Computed values

[r²SCAN+rVV10] FrK₂TaPo₄ (I-42m): in-plane electron effective mass m*ab = 1.1 m0, electron effective mass along the c axis = 0.61 m0
[r²SCAN+rVV10] TlAlPo₂ (I4/mcm): in-plane electron effective mass m*ab = 0.29 m0, electron effective mass along the c axis = 0.44 m0